Within r2SCAN, TlRbGeOSeS (space group #12) is found to have an electronic band gap at the r2SCAN level without SOC of 2.36 eV.
Within r2SCAN, Al2GaZnSr (space group #44) is found to have a number of 3d electrons per zinc atom in filled states of 9.9, an occupied Zn 3d band center relative to the Fermi level of -7.51 eV, a number of 4s electrons per gallium atom in filled states of 1.2, an occupied Ga 4s band center relative to the Fermi level of -6.74 eV, a number of 4p electrons per gallium atom in filled states of 2.9 and an occupied Ga 4p band center relative to the Fermi level of -2.55 eV.
RbHBrCl (space group #8) was studied in r2SCAN+rVV10 shifted to the HSE06 gap, where its long-wavelength index of refraction equals 1.57, its electronic contribution to the dielectric constant equals 2.48, its refractive index at 589 nm equals 1.60, its long-wavelength birefringence equals 0.175, its double refraction for 589 nm light equals 0.189 and its Abbe's number equals 39.
CrHgF5 (space group #15) was studied in r2SCAN+U shifted to the HSE06 gap, where its absorption threshold for vertical transitions at α = 1 μm⁻¹ equals 4.42 eV, its theoretical onset energy in excess of the band gap E_g equals 0.51 eV, its absorption threshold for vertical transitions at α = 10 μm⁻¹ equals 6.07 eV, its direct absorption coefficient at 589 nm equals 0.00 per μm and its ideal solar conversion efficiency of a 0.5 micron thick PV cell without phonon-assisted absorption equals 0.0 %.
Within r2SCAN+rVV10, stannite-type ZnCu2GeTe4 (remark: without LO-TO splitting) is found to have a maximum zone-center phonon frequency (no LO-TO splitting) of 227 cm^-1.
cubic ZnGa2O4(110) deposited on mullite-type Bi2Al4O9(100) was studied in r2SCAN+rVV10, where its interface separation energy equals 1.26 J/m^2, its shortest interatomic distance across the interface equals 1.86 Å and its dipole-induced potential shift at the interface equals 1.14 eV.
Ca4CoCuAg2N2 (space group I4/mmm) (on the lattice of Sr4CoCuAg2N2) was studied in r2SCAN, where its lowest q = 0 optical phonon frequency ν_opt (minus sign if imaginary) equals 20.42 cm^-1.
Within r2SCAN+rVV10, C10H6CuN6O8 (space group P-1) is found to have a ⟨q_Bader⟩(Cu) of 1.21 e, a ⟨q_Bader⟩(C) of 0.55 e, a ⟨q_Bader⟩(O) of -0.84 e, a ⟨q_Bader⟩(N) of -0.17 e and a ⟨q_Bader⟩(H) of 0.16 e.
crystalline ScWC2 deposited on a-ZrO2, interfacial oxygen 2 nm⁻² was studied in r2SCAN with HSE06 band edges (remark: a learned potential made the glass; doubtful), where its hole barrier height equals 4.118 eV.
Within r2SCAN+U+rVV10, MnHgK2Cl6 (space group #2) is found to have a spacing between the uppermost valence band and the next one of like spin of 0.49 eV.
The (101) face of Cu4As (space group #87) (film 9.3 angstroms in thickness) was studied in BEEF-vdW, where its electronic DOS in a window of about ±0.2 eV centered on the Fermi energy equals 0.264 states/eV per atom.
Within r2SCAN, NiMg2 (space group #139) is found to have an EFG tensor eigenvalue V_zz for Mg of 0.59 ×10²¹ V/m², a magnesium electric field gradient (EFG) asymmetry parameter of 0.00, a Mg quadrupolar coupling constant C_Q (absolute value) of 2.82 MHz, a maximum magnesium nuclear quadrupole resonance (NQR) frequency of 0.846 MHz, an EFG tensor eigenvalue V_zz for Ni of -1.34 ×10²¹ V/m² and a nickel electric field gradient (EFG) asymmetry parameter of 0.00.
TiInRb2I6 (space group #2) was studied in HSE06, where its theoretical band gap equals 1.7 eV.
K2RbOI (space group #123) was studied in r2SCAN+rVV10, where its theoretical band gap equals 1.2 eV.
Zr2Mo2S5Te3 (space group #156) (in the unit cell of Mo2W2S5Te3) was studied in SOGGA, where its net magnetic moment μ equals 0.0 μB/atom.
InPtSr (space group #11) was studied in r2SCAN, where its nearest-neighbour Pt–In distance equals 2.78 Å and its nearest-neighbour Sr–Pt distance equals 2.96 Å.
P_Ga in cubic GaP (at the chemical potential limit most favorable to the defect) was studied in r2SCAN with HSE06 band edges, where its formation energy ΔE_f with the Fermi level at the center of the bandgap equals 1.95 eV.
Zr6C2N (space group #136) was studied in r2SCAN, where its relative spread of the superconducting gap over the Fermi surface (r2SCAN, with any SOC correction) equals 93 %, its clean-limit London penetration depth (r2SCAN, with any spin-orbit correction) equals 66 nm, its ξ_clean (r²SCAN, incl. spin-orbit coupling correction, if any) equals 338 nm, its product λ⟨ω²⟩ of EPC constant and mean square phonon frequency in r2SCAN, with any SOC correction equals 481 meV² and its Allen-Dynes logarithmic average frequency ω_ln (r2SCAN, any SOC correction included) equals 24.6 meV.
Within r2SCAN, Cu6Ga6Sn (space group Immm) is found to have a ρλ along the worst axis of 10.8 ×10⁻¹⁶ Ω m².
Within r2SCAN, the (110) surface of ScAu2In (space group Fm-3m) (ending in ScAu2In over ScAu2In) is found to have an outward displacement of the outermost Sc atoms relative to the slab centre of -0.08 Å, an outward displacement of the outermost Au atoms relative to the slab centre of -0.02 Å and an outward displacement of the outermost In atoms relative to the slab centre of 0.15 Å.
Cd_Pd in orthorhombic PdSi (substituted fraction x = 1/16) was studied in r2SCAN, where its electronic DOS in a window of about ±0.4 eV centered on the Fermi energy equals 0.295 states/eV per atom.
Within r2SCAN, InMgCuTe3 (space group #8) is found to have an electronic contribution to the dielectric constant from r2SCAN of 8.46.
Cu2Ni2Ti (space group #71) was studied in r2SCAN, where its number of 3d electrons per titanium atom in filled states equals 2.9, its occupied Ti 3d band center relative to the Fermi level equals -2.50 eV, its number of 3d electrons per nickel atom in filled states equals 8.9, its occupied Ni 3d band center relative to the Fermi level equals -2.04 eV, its number of 3d electrons per copper atom in filled states equals 9.8 and its occupied Cu 3d band center relative to the Fermi level equals -2.93 eV.
SiSSe (space group #46) (at a pressure of 2 GPa) was studied in r2SCAN+D3(BJ), where its lowest q = 0 optical phonon frequency ν_opt (minus sign if imaginary) equals 88.64 cm^-1.
Within r2SCAN, TmDy2N3 (space group #164) is found to have an electron density-of-states effective mass of 0.56 m_e, a N_c at 300 K of 1.1e+19 cm^-3, a gap to the next-higher conduction band of 3.53 eV, a hole eff. mass of 0.47 m_e, an effective hole mass for density of states calculations of 1.1 m_e and a VB effective density of states at 300 K of 2.9e+19 cm^-3.
Y5InGe2 (space group I4/mcm) was studied in r2SCAN, where its magnetization equals 0.029 T and its degree of spin polarisation at the Fermi energy equals -20 %.
Within r2SCAN, Ru2NdGe2 (space group #139) (remark: metallic, and in good metals electrons carry most of the heat) is found to have a Pugh's ductility index (B/G) of 1.93, a v_l of 5.07 km s⁻¹, a transverse sound velocity of 2.80 km s⁻¹, a mean sound velocity v_m of 3.12 km s⁻¹, a Debye temperature of 353 K and a glass limit of κ_lat of 0.86 W/m·K.
Within r2SCAN, ThH2Se (space group #59) is found to have an E_hull of 0.0 meV atom⁻¹, a cohesion energy of 4.48 eV/atom, a ρ of 8.73 g/cc and a ΔE_f with SOC of -1.196 eV/atom.
VOTe (space group #59) was studied in r2SCAN+rVV10, where its magnetic moment on the vanadium atom equals 1.37 Bohr magnetons, its magnetic moment on the oxygen atom equals -0.04 Bohr magnetons and its magnetic moment on the tellurium atom equals -0.19 Bohr magnetons.
RbLi2SbS4 (space group I-42m) was studied in r2SCAN+rVV10, where its E_form equals -1.0 eV/atom.
Within r2SCAN, Ni3K5N3 (space group #189) is found to have a volume of 22 Å3/atom.
TbPbKBr6 (space group #163) was studied in r2SCAN+rVV10 (remark: 4f levels left out), where its E_hull equals 31 meV atom⁻¹, its ρ equals 4.45 g/cc and its ΔE_f with SOC equals -1.706 eV/atom.